Computed values

formula & symmetry & method & remark & magnetic moment [μB/formula unit] \\
\hline
TmBa26O26N & I4mm & r2SCAN0 & 4f moments left out & 0.00 \\
Nb3Co3Sb4 & I-43d & r2SCAN+rVV10 & - & 0.00 \\
chromium phosphide & P-6m2 & r2SCAN & - & 0.00 \\
ZnAgNaGeO4 & I-4 & r2SCAN & - & 0.00 \\
ZnSn2TeO8 & C2/m & r2SCAN & - & 0.00 \\
PuMn2Ba3O9 & P-3m1 & r2SCAN+U & - & 10.00 \\
chromium diantimonide & Pnnm & RPBE & in its own antiferromagnetic order & 0.00 \\
LuCr4Si8 & I4/mmm & PBE & - & 0.00 \\
CoNiGa2 & P4/mmm & OFR2 & - & 0.99 \\
Ta2BaKO6 & Fm-3m & PBE & - & 0.00 \\
Al4CaLi & F-43m & r2SCAN & - & 0.00 \\
Sn2Pt4Sr & I4/mcm & PBE & - & 0.00 \\
Th2SiC & R-3m & r2SCAN & - & 0.00 \\
Ni4YB & P6/mmm & PBEsol & - & 0.00 \\
Nb8K3O21 & P6_3/mcm & r2SCAN & - & 0.00 \\
ThCa2BaRb2O6 & C2/m & HSEsol & - & 0.00 \\
ZnRuFeV & F-43m & r2SCAN & - & 0.00 \\
Th5SiS4 & Immm & r2SCAN & - & 0.00 \\
Mg2ZnBeTe4 & Pm & r2SCAN+rVV10 & - & 0.00 \\
Mn2KF7 & Cmmm & LDA & another spin order may be lower & 8.0 \\
BeNi6Ta & Fm-3m & r2SCAN & the magnetic order is undecided & 0.54 \\
Ni2MnSi & Pm-3m & PBEsol & not the ground state; doubtful & 3.90 \\
Fe5Si3C & P63/mcm & PBEsol & - & 5.61 \\
tetragonal potassium superoxide & I4/mmm & optB88-vdW & - & 1.00 \\